First-principles data

When bcc Al is calculated with MEAM (force field), the volume of the unit cell (2 atoms) is 33.60 Å³ and the volume per atom is 16.80 Å³.
We ran PET-OMat-S (machine-learned potential) on GaHg2CuSe4 [I-42m] and found that its volume of the unit cell is 423.1 Å³ and its number of formula units Z is 2.
We ran LDA on ordered Ge0.25Si0.75 [P3m1] and found that its volume of the unit cell is 81.22 Å³, its number of atoms in the cell is 4 and its volume per atom is 20.30 Å³.
We ran PBEsol on Al3NiCeSi [Cm] and found that its volume of the unit cell is 400.8 Å³ and its number of atoms in the cell is 24.
We ran rVV10 on ordered Sn0.5Ge0.5Sb2Te4 [Pm] and found that its volume of the unit cell (14 atoms) is 470.6 Å³.
We ran PBEsol on InCa2N [Cmcm] and found that its volume of the unit cell (16 atoms) is 341.4 Å³ and its volume per atom is 21.34 Å³.
When SnZnCu6 [P-6m2] is calculated with r²SCAN, the volume of the unit cell (8 atoms) is 103.8 Å³ and the volume per atom is 12.97 Å³.
When GaCo3Fe2 [P-3m1] is calculated with r²SCAN, the volume of the unit cell (Z = 2) is 137.0 Å³.
We ran revTPSS on AlB2-type TiB2 [P6/mmm] and found that its volume of the unit cell is 25.23 Å³, its number of atoms in the cell is 3 and its volume per atom is 8.410 Å³.
We ran LAK on B2Al3As4Sb [Imm2] and found that its volume of the unit cell is 415.7 Å³, its number of atoms in the cell is 20 and its volume per atom is 20.78 Å³.
We ran SevenNet-l3i5 (machine-learned potential) on pyrite-type NiAs2 and found that its volume of the unit cell (Z = 4) is 193.9 Å³.
When Co2PdPt3 [P4/mmm] is calculated with r²SCAN, the volume of the unit cell (Z = 1) is 83.52 Å³.